In<sub>4</sub>Eu (C2/m, no. 12) / DFT (PBEsol) / net moment: 7.01 μB/formula unit
Fe<sub>2</sub>Mn<sub>3</sub>O<sub>8</sub> (C2/m, no. 12) / r2SCAN+U / magnetic moment per formula unit: 1.00 μB
ReW<sub>2</sub>NbSe<sub>8</sub> (P3m1, no. 156) / PBE+D3(BJ) (remark: another spin order may be lower) / total spin moment: 0.50 μB/formula unit
AuSe<sub>2</sub>Cl (Cmcm, no. 63) / r2SCAN+rVV10 / magnetic moment: 0.00 μB/formula unit
Nb<sub>3</sub>Na<sub>2</sub>B<sub>14</sub> (P6/mmm, no. 191) / DFT (PBE) / net magnetic moment: 0.00 μB/formula unit
RuBiK<sub>2</sub>O<sub>6</sub> (Fm-3m, no. 225) / MS2 (remark: another spin order may be lower) / total spin moment: 1.07 μB per formula unit
Co<sub>7</sub>Mo (Pmmm, no. 47) / DFT (PBEsol) (remark: another spin order may be lower) / magnetic moment: 8.70 μB per formula unit
PuUBa<sub>2</sub>O<sub>6</sub> (I4/m, no. 87) / r2SCAN+U / magnetic moment: 0.00 μB per formula unit
Zn<sub>12</sub>Zr<sub>4</sub>H (C2/m, no. 12) / DFT (r2SCAN) / magnetic moment per formula unit: 0.00 μB
CrAsO<sub>4</sub> (chromic arsenate) (I4<sub>1</sub>md, no. 109) / DFT (r2SCAN) / net moment per formula unit: 0.00 μB
IrV3O8 (Pmmm) / r2SCAN+U (remark: the magnetic order is undecided) / magnetic moment per formula unit: 3.27 μB
beta-titanium(III) bromide / MS-PBEl (remark: doubtful: the k-mesh, or the interpolation on it, may be too coarse) / magnetic moment per formula unit: 0.17 μB
rutile (titanium(IV) oxide) / r2SCAN+rVV10 / total magnetic moment per formula unit: 0.00 μB
NbTaCr<sub>2</sub>C<sub>4</sub> (P2/m, no. 10) / hybrid DFT (HSE06) (remark: another spin order may be lower) / net moment: 5.25 μB per formula unit
Bi<sub>2</sub>Ba<sub>2</sub>O<sub>5</sub> (P2<sub>1</sub>/c, no. 14) / r2SCAN+rVV10 / magnetic moment: 0.00 μB per formula unit
Sn<sub>2</sub>GaRh<sub>2</sub> (P-3m1, no. 164) / DFT (r2SCAN) / magnetic moment per formula unit: 0.00 μB
Zn<sub>2</sub>Be<sub>4</sub>Ca<sub>3</sub>As<sub>6</sub> (P-3m1, no. 164) / r2SCAN+rVV10 / magnetic moment per formula unit: 0.00 μB
Cd<sub>5</sub>TeS<sub>4</sub> (I-4m2, no. 119) / DFT (r2SCAN) / net magnetic moment per formula unit: 0.00 μB
L12 Fe<sub>3</sub>Pt (Pm-3m, no. 221) / revPBE / magnetic moment per formula unit: 8.73 μB
Ga<sub>8</sub>FeLu<sub>2</sub> (P4/mmm, no. 123) / DFT (r2SCAN) / magnetic moment: 0.00 μB per formula unit
VSSe (P3m1, no. 156) / PBE+D3(BJ) / net magnetic moment: 0.79 μB/formula unit
Nb<sub>2</sub>CrO<sub>6</sub> (P4<sub>2</sub>/mnm, no. 136) / r2SCAN+U+rVV10 / net moment: 0.00 μB per formula unit
Al<sub>2</sub>FeCrMg<sub>2</sub>O<sub>8</sub> (Imm2, no. 44) / DFT (PBEsol) (remark: not the ground state) / magnetic moment: 7.54 μB/formula unit
VHfS<sub>4</sub> (P2/m, no. 10) / DFT-LDA / total spin moment: 0.87 μB/formula unit
Al4SiCN4 (Cmc21) / hybrid DFT (HSE06) / magnetic moment: 0.00 μB per formula unit
NpS (Fm-3m) / DFT (r2SCAN) (remark: another spin order may be lower) / total magnetic moment: 4.20 μB/formula unit
TcSn<sub>2</sub>O<sub>6</sub> (Pbcn, no. 60) / DFT (r2SCAN) / net moment per formula unit: 0.00 μB
CrVNb<sub>3</sub>N<sub>5</sub> (R3m, no. 160) / hybrid DFT (HSE06) (remark: another spin order may be lower) / magnetic moment: 4.41 μB per formula unit
Pt<sub>2</sub>CuS<sub>4</sub> (Fd-3m, no. 227) / DFT (r2SCAN) / total spin moment: 0.00 μB/formula unit
LuGd<sub>2</sub>SbO<sub>7</sub> (Imma, no. 74) / DFT (r2SCAN) / total magnetic moment: 0.00 μB/formula unit
TaRuCuO<sub>6</sub> (Pc, no. 7) / r2SCAN+U / magnetic moment: 0.00 μB per formula unit
NpPbLi<sub>2</sub>Cl<sub>8</sub> (P-1, no. 2) / r2SCAN+U / magnetic moment: 3.0 μB per formula unit